First-principles data

[rVV10] ordered Hf₀.₅Ti₀.₅Te₃ (space group #6): near-Fermi-level density of states (DOS, window half-width ≈ 0.2 eV) = 0.338 states/eV per atom
[r2SCAN] UPt (space group Cmcm): near-Fermi-level density of states (DOS, window half-width ≈ 0.2 eV) = 1.631 states/eV per atom, mean Fermi velocity ⟨v_F⟩ = 1.930 10⁵ m/s, spin polarization near E_F = 52.51 %
[r2SCAN] BaPdWO₆ (space group #149): CBM effective mass = 3.00 mₑ
[HSE06] La₄GeZrO₁₀ (space group #38), on the lattice of La4HfZrO10: E_onset (α = 10 μm⁻¹) = 5.616 eV, reflectance at 589 nm = 10.09 %, index of refraction at 589 nm = 1.931, extinction coefficient κ (λ = 589 nm) = 0.000, index of refraction at 193 nm = 2.542, extinction coefficient κ (λ = 193 nm) = 0.359
[r2SCAN] MnNi₆Sb (space group #187): G = 70.4 GPa, Young modulus = 187 GPa, Poisson coefficient = 0.33, density ρ = 9.18 g cm⁻³, inverse volume compressibility = 178 GPa, universal elastic anisotropy (A_U) = 0.11
[a learned potential, on slabs that it relaxed and DFT didn't] Dy₅Ga₃O₁₂ (space group #230): area-weighted surface energy of the Wulff shape (MLIP-relaxed slabs, no DFT relaxation) = 1.52 J/m², Wulff area fraction of the main facet family from slabs relaxed with a machine-learning potential but not with DFT = 85 %, flatness of the Wulff construction from slabs optimized with a machine-learned interatomic potential and not with DFT = 1, Wulff shape elongation (MLIP-relaxed slabs, no DFT relaxation) = 1, equilibrium morphology sphericity (slabs optimised by ML potential, not by DFT) = 0.96
[r2SCAN+U] CdNi₂F₆ (space group #162): density ρ = 5.11 g cm⁻³, ΔE vs. competing phases = 17 meV per atom
[r2SCAN] Y2Te4O11 (space group C2/c), at 600 K: median mean free path Λ of thermal energy carriers = 12 nm, median group velocity v_g of the heat carriers = 2.5 km s⁻¹, κ-weighted median phonon relaxation time = 4.8 ps
[r2SCAN+rVV10] BaIn₂Te₄ (space group #97): B_0 = 25 GPa
[r2SCAN+rVV10] tetragonal TiAl₃(001)/orthorhombic HfGeTe₄(010) (remark: this method failed a lab check: work of separation): work of interfacial separation = 1.34 J/m²
[HSE06] barium tetratitanate (BaTi₄O₉) (space group #59): calculated band gap = 4.43 eV [observed: band gap 3.7 eV]
[r2SCAN + SOC] Sr₈As₅Cl (space group #82): r²SCAN bandgap including SOC = 1.56 eV
[r2SCAN with HSE06 band edges] BaGa2Si2O8 (space group C2/c), K on Ba's site (remark: further charges may be stable): unpaired electron count at charge 0 = 1, unpaired electron count at charge -1 = 0.00
[r2SCAN+rVV10] americium dibromide (AmBr₂) (space group #62): electron effective mass for density of states calculations = 0.22 mₑ, 300 K effective density of conduction-band states N_C = 2.6e+18 cm⁻³, ΔE to next CB (same spin) = 0.05 eV, ΔE from CBM to opposite-spin CBM = 0.51 eV, effective mass (holes) = 19 mₑ, density of states effective mass of holes = 8.2 mₑ
[HSE06] SrCd₂, (110) thin film, about 11 Å thick, with Mg for the outermost Cd: WF = 3.03 eV
[HSE06] amorphous Si2N2O, Hf on Si's site, mean over sites (remark: this method failed its lab check in oxides; a learned potential made the glass; the carrier often lies away from the defect): (+1/0) thermodynamic transition level above the valence band edge = 0.43 eV, (+1/0) thermodynamic transition level below the conduction band edge = 4.25 eV
[r2SCAN] YSc2Ru (space group P4/mmm), neutral Ru vacancy, Ru-rich: unrelaxed formation energy E_f = 2.21 eV, total magnetic moment change ΔM = 0.0 μ_B
[r2SCAN] Mg5Pd6Pt (space group Immm): stiffness coefficient c44 = 69.5 GPa, stiffness coefficient c55 = 62.3 GPa, stiffness coefficient c66 = 70.1 GPa
[HSE06] AgTlSe (space group #62), -2.4% biaxial strain in the (010) plane: maximum first-shell bond length around silver = 2.905 Å, ε_⊥ (normal to the (010) plane) = 2.731 %
[r2SCAN] Rh₂PtGe (space group #63): formation energy from the elements = -0.28 eV per atom
[HSEsol] SrCaAl (space group #129) (remark: without LO-TO splitting): maximum zone-center phonon frequency (no LO-TO splitting) = 212 1/cm
[HSE06] GaGeO₃ (space group #162), -2.4% uniaxial strain along [11-20]: calculated direct band gap = 4.189 eV
[r2SCAN+U] InCrVF6 (space group P312): F_vib including zero-point energy at 50 K = 49 meV per atom, F_vib including zero-point energy at 100 K = 45 meV per atom, F_vib including zero-point energy at 200 K = 30 meV per atom, F_vib including zero-point energy at 298 K = 6 meV per atom, F_vib including zero-point energy at 600 K = -107 meV per atom, F_vib including zero-point energy at 1000 K = -314 meV per atom
[vdW-DF-C09] KLiCrO₄ (space group #82) (remark: doubtful): hole eff. mass (directional harmonic avg.) = 5.657 mₑ